DFT results

BaAu2BAs (space group I4mm) was studied in r²SCAN-L, where its unit-cell volume (10 atoms) equals 239.9 Å³.